First-principles data

compound  symmetry  case  theory  remark  result
Zr4AgZn  P4/mmm, No. 123  -  MACE-MPA-0 (machine-learned potential)  -  V/N 20.9 Å³ per atom
CuZn2GaTe4  I-42m, No. 121  electron carriers  HSE06+SOC  -  Seebeck coefficient (1e+18 cm⁻³ doping, 300 K) -399 μV K⁻¹; Seebeck coefficient (1e+19 cm⁻³ doping, 300 K) -210 μV K⁻¹; Seebeck coefficient (1e+20 cm⁻³ doping, 300 K) -77 μV K⁻¹; Seebeck coefficient (1e+21 cm⁻³ doping, 300 K) -33 μV K⁻¹
Ta3Ru4Ga  P4/mmm, No. 123  -  r²SCAN  -  tantalum 5d occupation number per atom 3.7; tantalum 5d band centre (filled states only, Fermi level at zero) -3.59 eV; ruthenium 4d occupation number per atom 7.3; ruthenium 4d band centre (filled states only, Fermi level at zero) -3.40 eV; gallium 4s occupation number per atom 1.1; gallium 4s band centre (filled states only, Fermi level at zero) -8.09 eV
Y2RhPt3Si4  P-4m2  -  r²SCAN  metallic, and in good metals electrons carry most of the heat  Pugh ratio (K/G) 2.67; longitudinal speed of sound 5.18 km/s; vt 2.59 km/s; mean sound velocity vm 2.90 km/s; Debye temperature (ΘD) 337 K; minimum lattice thermal conductivity 0.88 W/(m K)
La3Nb2N6(101) surface  I4/mmm, No. 139  outermost layer NbN, subsurface N  r²SCAN  -  surface energy σ 1.25 J/m²
PbZr3O8  I-42m  (114) surface, ending in half a plane of O over 2 O (out of 3 O) and PbZr and, on the other side, ending in O (out of 3 O) over O, half a plane of O and 2 Zr  r²SCAN  -  mean E_surf 1.10 J/m²; occupied surface-state energy relative to the VBM 0.70 eV; E_CBM − ESS (lowest unoccupied surface state) 0.38 eV; mean surface stress (fxx + fyy)/2 (tension positive) 3.5 N/m
AcB6  Cmmm  -  r²SCAN  -  V/N 14.1 Å³ per atom
Zr4AlC2(001) surface  Cmcm, No. 63  -  r²SCAN  -  surface energy σ 1.87 J/m²